ZrN (P63/mmc, #194) was studied in r²SCAN with the coupling to phonons, where its Sommerfeld coefficient γ in r2SCAN, with any correction for spin-orbit coupling equals 0.50 mJ/(mol K²). In the lab, ZrN (B1, Fm-3m) shows a Sommerfeld coefficient of 2.66 mJ/(mol K²) (low-temperature specific heat).
Within PBEsol+DMFT, NiCo5Pt2Ge4 (Fmm2, #42) is found to have an electronic heat capacity coefficient γ of 69.76 mJ/(mol K²).
InYTeSe (R3m, #160) was studied in r²SCAN+rVV10, where its vibrational entropy (50 K) equals 37.6 J/(mol K), its vibrational entropy (100 K) equals 85.6 J/(mol K), its vibrational entropy (200 K) equals 147.6 J/(mol K), its vibrational entropy (298 K) equals 186.4 J/(mol K), its vibrational entropy (600 K) equals 255.2 J/(mol K) and its vibrational entropy (1000 K) equals 306.0 J/(mol K).
AlRu6Ta5 (Immm, #71) was studied in r2SCAN, where its energy above hull equals 61 meV/atom, its cohesive energy equals 7.27 eV/atom, its states at Fermi level equals 0.64 per eV per atom, its unenhanced Sommerfeld coefficient equals 18.2 mJ/(mol K²), its density equals 13.91 g/cm³ and its formation energy with spin-orbit coupling equals -0.511 eV/atom.
Within r²SCAN, quasi-harmonic to first order, at constant pressure, with the electrons' part, if any, Sn2Cu3Pd3 (P-6m2, #187) is found to have a heat capacity at constant pressure at 300 K by r2SCAN of 204.0 J/(mol K).
Within r2SCAN, Sn4GaAg3Sr2 (P-4m2, #115) is found to have an energy above hull of 12 meV/atom, a cohesive energy of 3.19 eV/atom, a states at Fermi level of 0.27 per eV per atom, an unenhanced Sommerfeld coefficient of 6.3 mJ/(mol K²), a density of 6.84 g/cm³ and a formation energy with spin-orbit coupling of -0.380 eV/atom.
Within r²SCAN+rVV10, Hf-La-O-N glass (cation ratio Hf:La = 54:46, N/(N+O) = 0.33) (remark: a learned potential made the glass) is found to have a vibrational entropy at 300 K of 2.87 k_B per atom and a zero-point energy of 58.6 meV/atom.
NiCo3(100) (I4/mmm, #139) (3.5 Å film) was studied in PBEsol+DMFT, where its electronic heat capacity coefficient γ equals 181.32 mJ/(mol K²).
Within r2SCAN, InAgLa4 (P4/mmm, #123) is found to have an energy above hull of 49 meV/atom, a cohesive energy of 3.80 eV/atom, a states at Fermi level of 0.78 per eV per atom, an unenhanced Sommerfeld coefficient of 11.04 mJ/(mol K²) and a density of 6.58 g/cm³.
Zn8Pt2Ir (Immm, #71) was studied in r2SCAN, where its energy above hull equals 16 meV/atom, its cohesive energy equals 3.14 eV/atom, its states at Fermi level equals 0.30 per eV per atom, its unenhanced Sommerfeld coefficient equals 7.7 mJ/(mol K²), its density equals 11.57 g/cm³ and its formation energy with spin-orbit coupling equals -0.372 eV/atom.
Within PBEsol+DMFT, PtIrTi6 (Pm-3, #200) is found to have an electronic heat capacity coefficient γ of 35.400 mJ/(mol K²).
Within r2SCAN, RuCaBa2O6 (Fm-3m, #225) is found to have an energy above hull of 0.0 meV/atom, a cohesive energy of 5.38 eV/atom, a states at Fermi level of 0.60 per eV per atom, an unenhanced Sommerfeld coefficient of 14.2 mJ/(mol K²) and a density of 5.85 g/cm³.
Within r2SCAN, AlErGe (Cmcm, #63) is found to have an energy above hull of 0.0 meV/atom, a states at Fermi level of 0.25 per eV per atom, an unenhanced Sommerfeld coefficient of 1.77 mJ/(mol K²) and a density of 7.51 g/cm³.
Pd6GeSb (P4/mmm, #123) was studied in r2SCAN, where its energy above hull equals 83 meV/atom, its cohesive energy equals 4.23 eV/atom, its states at Fermi level equals 0.39 per eV per atom, its unenhanced Sommerfeld coefficient equals 7.28 mJ/(mol K²), its density equals 11.13 g/cm³ and its formation energy with spin-orbit coupling equals -0.345 eV/atom.
AlLaHfOx glass (Al:La:Hf = 46:36:18) was studied in r²SCAN+rVV10 (remark: a learned potential made the glass), where its vibrational entropy at 300 K equals 2.35 k_B per atom and its zero-point energy equals 71.6 meV/atom.
Ba3Er4O9 (R32) was studied in r2SCAN, where its vibrational entropy (50 K) equals 61 J/(mol K), its vibrational entropy (100 K) equals 160 J/(mol K), its vibrational entropy (200 K) equals 331 J/(mol K), its vibrational entropy (298 K) equals 459 J/(mol K), its vibrational entropy (600 K) equals 715 J/(mol K) and its vibrational entropy (1000 K) equals 914 J/(mol K).
Within r2SCAN, GaIn3Zr5 (P63/mcm, #193) is found to have an energy above hull of 0.0 meV/atom, a cohesive energy of 4.76 eV/atom, a states at Fermi level of 0.70 per eV per atom, an unenhanced Sommerfeld coefficient of 14.76 mJ/(mol K²) and a density of 7.38 g/cm³.
W2Gd2O7 (I41/a, #88) was studied in r²SCAN+U, where its isochoric heat capacity (50 K) equals 43 J/(mol K), its isochoric heat capacity (100 K) equals 99 J/(mol K), its isochoric heat capacity (200 K) equals 177 J/(mol K), its isochoric heat capacity (298 K) equals 218 J/(mol K), its isochoric heat capacity (600 K) equals 257 J/(mol K) and its isochoric heat capacity (1000 K) equals 267 J/(mol K).
Within r²SCAN, harmonic, at constant volume, Ga24Zn7O4N26 (Imm2, #44) is found to have a harmonic heat capacity at 298 K by r2SCAN of 1098 J/(mol K).
Within r²SCAN+rVV10, AlAsS3 (C2/m) is found to have an isochoric heat capacity (50 K) of 27.5 J/(mol K), an isochoric heat capacity (100 K) of 57.0 J/(mol K), an isochoric heat capacity (200 K) of 94.0 J/(mol K), an isochoric heat capacity (298 K) of 108.5 J/(mol K), an isochoric heat capacity (600 K) of 120.5 J/(mol K) and an isochoric heat capacity (1000 K) of 123.0 J/(mol K).
Within r2SCAN, Pd8Ca (I4/mmm, #139) is found to have an energy above hull of 36 meV/atom, a cohesive energy of 4.09 eV/atom, a states at Fermi level of 1.25 per eV per atom, an unenhanced Sommerfeld coefficient of 26.64 mJ/(mol K²) and a density of 10.4 g/cm³.
Within PBEsol+DMFT, ordered Ta1.5Nb0.5Mn (Fmm2, #42) is found to have an electronic heat capacity coefficient γ of 11.508 mJ/(mol K²).
Within r2SCAN, Al2WTi3 (P4/mmm, #123) is found to have an energy above hull of 21 meV/atom, a cohesive energy of 5.19 eV/atom, a states at Fermi level of 0.47 per eV per atom, an unenhanced Sommerfeld coefficient of 6.66 mJ/(mol K²), a density of 6.56 g/cm³ and a formation energy with spin-orbit coupling of -0.316 eV/atom.
Al-Si-O-N glass (cation ratio Al:Si = 65:35, N/(N+O) = 0.2) was studied in r²SCAN+rVV10 (remark: a learned potential made the glass), where its vibrational entropy at 300 K equals 1.52 k_B per atom and its zero-point energy equals 97.3 meV/atom.
Within PBEsol+DMFT, Lu3Fe2Co6Ni (R-3m) is found to have an electronic heat capacity coefficient γ of 145.2 mJ/(mol K²).
AlIn6Mg5 (Immm, #71) was studied in r2SCAN, where its energy above hull equals 36 meV/atom, its cohesive energy equals 2.29 eV/atom, its states at Fermi level equals 0.36 per eV per atom, its unenhanced Sommerfeld coefficient equals 10.1 mJ/(mol K²) and its density equals 5.17 g/cm³.
VGaSc2O6 (R3, #146) was studied in r²SCAN+U, where its isochoric heat capacity (50 K) equals 15 J/(mol K), its isochoric heat capacity (100 K) equals 62 J/(mol K), its isochoric heat capacity (200 K) equals 146 J/(mol K), its isochoric heat capacity (298 K) equals 190 J/(mol K), its isochoric heat capacity (600 K) equals 232 J/(mol K) and its isochoric heat capacity (1000 K) equals 243 J/(mol K).
Within r2SCAN, PaY6O12 (R-3, #148) is found to have an energy above hull of 51 meV/atom, a cohesive energy of 7.20 eV/atom, a states at Fermi level of 0.56 per eV per atom, an unenhanced Sommerfeld coefficient of 25.1 mJ/(mol K²), a density of 5.88 g/cm³ and a formation energy with spin-orbit coupling of -3.776 eV/atom.
Within r2SCAN, HfVGaN (P-3m1) is found to have an energy above hull of 114 meV/atom, a cohesive energy of 5.66 eV/atom, a states at Fermi level of 0.33 per eV per atom, an unenhanced Sommerfeld coefficient of 3.08 mJ/(mol K²), a density of 9.46 g/cm³ and a formation energy with spin-orbit coupling of -0.996 eV/atom.
NiMgTb (Cmcm, #63) was studied in r2SCAN, where its isochoric heat capacity (50 K) equals 27.9 J/(mol K), its isochoric heat capacity (100 K) equals 54.0 J/(mol K), its isochoric heat capacity (200 K) equals 68.4 J/(mol K), its isochoric heat capacity (298 K) equals 71.7 J/(mol K), its isochoric heat capacity (600 K) equals 74.1 J/(mol K) and its isochoric heat capacity (1000 K) equals 74.7 J/(mol K).
Ni2GeS4 (Fd-3m, #227) (-1.5% biaxial strain in the (001) plane) was studied in PBEsol+DMFT, where its electronic heat capacity coefficient γ equals 25.620 mJ/(mol K²).
crystalline Cu9Ga4 was studied in r2SCAN, where its volume change on forming from the elements equals -9.95 %, its heat of formation equals -147 kJ/mol, its energy above competing phases equals -103 kJ/mol, its Young's modulus equals 185 GPa, its bulk modulus equals 143 GPa and its shear modulus equals 72 GPa.